[PET-OMAD-S (machine-learned potential)] monoclinic Sc₆As₂S [C2/m]: shear modulus (Hill average) = 46.25 GPa, Young's modulus (Hill average) = 116.0 GPa, Poisson's ratio (Hill average) = 0.254, longitudinal speed of sound in a polycrystal = 5.761 km/s, transverse speed of sound in a polycrystal = 3.308 km/s, elastic Debye temperature = 404.9 K
[r2SCAN] tetragonal Zr₂Ni₃RhSi₄ [P-4m2]: field gradient Vzz (Zr) = 2.65 ×10²¹ V/m², field gradient's asymmetry (Zr) = 0.27, quadrupole coupling size (Zr) = 11.3 MHz, highest NQR line (Zr) = 3.33 MHz, field gradient Vzz (Rh) = -4.10 ×10²¹ V/m², field gradient's asymmetry (Rh) = 0.00
[r2SCAN] hexagonal YNi₃ZnB [P6/mmm]: volume = 12.7 Å³ per atom
[r2SCAN+rVV10] Sr5SnTe6 [C2/m]: hole mass (at 11° from [101]) = 1.6 m_e, hole mass (along b) = 2.6 m_e, hole mass (at 11° from [10−1]) = 4.1 m_e
[r2SCAN] hexagonal CePdSb [P6₃/mmc]: energy above hull = 0.0 meV/atom, cohesive energy = 4.73 eV/atom, density = 8.20 g/cm³, formation energy with spin-orbit coupling = -1.182 eV/atom
[r2SCAN] triclinic CeHf₇O₁₆ [P1]: energy above hull = 44 meV/atom, cohesive energy = 7.66 eV/atom, density = 9.92 g/cm³, formation energy with spin-orbit coupling = -3.743 eV/atom
[r2SCAN with hybrid band edges] a-Sr₂Y₂O₅/4H-SiC stack (remark: a learned potential made the glass): hole barrier = 2.113 eV
[r2SCAN] (31-1) monoclinic Sr₂ZnRuO₆ surface [C2/m], terminated by O over O: tensile surface stress averaged over directions = 0.4 N/m
[r2SCAN] BaSr3Zr4O12 [P4/mmm]: density = 5.51 g/cm³, energy above competing phases = 38 meV/atom, cohesive energy = 6.77 eV/atom
[r2SCAN] tetragonal CaMg₃₀ZnO₃₂ [P4/mmm]: electron mass (in the ab plane) = 0.38 m_e, electron mass (along c) = 0.37 m_e
[r2SCAN] chlorargyrite (AgCl): mean phonon frequency (Ag) = 65 cm-1, mean phonon frequency (Cl) = 133 cm-1
[r2SCAN] α-CdSO4 [Pmn21]: elastic constant (C11) = 163 GPa, elastic constant (C12) = 59.1 GPa, elastic constant (C13) = 68.9 GPa, elastic constant (C22) = 95.0 GPa, elastic constant (C23) = 28.8 GPa, elastic constant (C33) = 99.2 GPa
[r2SCAN] monoclinic Ni₂Ru₂Ir [P2₁/m]: unscreened plasma energy of free electrons = 3.57 eV, least unscreened plasma energy over polarisations = 2.99 eV, plasmonic quality −ε1/ε2 at 633 nm = 0.31, sunlight absorbed by an opaque piece = 27 %, daylight through a 10 nm film = 9 %, width of hyperbolic range = 0.00 eV
[r2SCAN] Ni3Ag5 [Cmmm], no spin (remark: doubtful: it includes the strain energy of another functional's geometry): energy relative to the ferromagnetic start = 14.63 meV per Ni atom
[HSE06] orthorhombic BiMg₂O₂(PO₄) [Pnma], fluorine replacing oxygen, site 8d at 0.0 0.5 0.83: transition level above valence band (+1/-1) = 3.99 eV, transition level below conduction band (+1/-1) = 1.10 eV
[HSE12] tetragonal NiAuIn₄ [P4/mmm]: density of states within about 0.2 eV of the Fermi level = 0.282 states/eV per atom